Within MS0, Zr$_{3}$NbAl$_{2}$C$_{2}$ (space group P$\bar{6}$m2, hexagonal) (remark: doubtful: it includes the strain energy of another functional's geometry) is found to have an energy relative to the ordered P3m1 structure of 3.190 meV atom⁻¹.
Hf3TiC2S2 (space group P-3m1) (P-3m1 order with 5% unlike pairs) was studied in LDA (remark: doubtful: it includes the strain energy of another functional's geometry), where its energy relative to the ordered P3m1 structure equals -0.779 meV atom⁻¹.